cubic CaLa$_{3}$SnSe$_{3}$ (space group Pm-3m, cubic) by r2SCAN+rVV10 -> formation enthalpy -1.9 eV atom⁻¹
cubic strontium chloride by PBEsol -> lowest zone-centre optic mode frequency (negative when imaginary) 140.6 cm⁻¹, mean electronic dielectric constant ε$_{∞}$ 3.015 [expt.: electronic permittivity = 2.7 (fluorite, 80 K)]
B2 YZn by r²SCAN -> ρ 5.65 g/cm^3, atomization energy per atom 3.18 eV atom⁻¹, D(E$_{F}$) 0.95 per eV per atom
rhombohedral ThNbN$_{3}$ (space group R3c, rhombohedral) by r²SCAN -> ρ 9.09 g/cm^3, atomization energy per atom 6.94 eV atom⁻¹